Simulation summary

Task: estimate the r2SCAN meta-GGA result for the Sr-Cu-Zn-Sn compound Sr₂CuZn₃Sn₄ [P-4m2, No. 115].
Answer: CIE L* 77, color coordinate a* -3, b* value -4 and CIE 1976 a,b chroma 5

Task: estimate the r2SCAN meta-GGA result for the Sc-Zr compound Sc₅Zr₃ [Cmmm, No. 65].
Answer: CIE L* 78, color coordinate a* 0.00, b* value 2 and CIE 1976 a,b chroma 2

Q: What does r2SCAN+U give for strontium zinc iron oxide (Sr₂ZnFeO₆) [Fm-3m, No. 225]?
A: The CIE L* is 65, the color coordinate a* is 2, the b* value is 12 and the CIE 1976 a,b chroma is 12.

Task: estimate the r2SCAN meta-GGA result for Sc6IrAg5 [Cmmm].
Answer: CIE L* 69, color coordinate a* 10, b* value 9 and CIE 1976 a,b chroma 13

Q: What does r2SCAN+U give for SrAg3Co4O12 [Im-3]?
A: The CIE L* is 67, the color coordinate a* is -4, the b* value is 4 and the CIE 1976 a,b chroma is 6.

Task: estimate the r2SCAN meta-GGA result for the La-Ni-Zn compound La₂NiZn₇ [P-4m2, No. 115].
Answer: CIE L* 81, color coordinate a* 0.00, b* value 0.00 and CIE 1976 a,b chroma 1

Q: What does r2SCAN meta-GGA give for the Ba-Rh-Al compound BaRh₂Al₃ [Cmcm, No. 63]?
A: The CIE L* is 76, the color coordinate a* is 3, the b* value is 3 and the CIE 1976 a,b chroma is 4.

Task: estimate the r2SCAN meta-GGA result for strontium silver gallium silicide (SrAgGa₂Si) [Imm2, No. 44].
Answer: CIE L* 78, color coordinate a* -4, b* value -4 and CIE 1976 a,b chroma 6